PET-OMat-S (machine-learned potential) gives Cd6Te5Se (space group Cm) a conventional cell volume of 845.3 Å³, a number of formula units Z of 2 and a volume per atom of 35.22 Å³.
BEEF-vdW gives Cl8HfZr3 (space group R3m) a volume of the unit cell (hexagonal axes, 36 atoms) of 817.9 Å³.
PBE+U predicts that SrCr3O7 (space group Pmmn) has a conventional cell volume of 307.6 Å³ and a number of atoms in the cell of 22.
MACE-MPA-0 (machine-learned potential) predicts that BaH4Ti (space group R-3m) has a unit cell volume (hexagonal axes, 18 atoms) of 215.8 Å³ and a volume per atom of 11.99 Å³.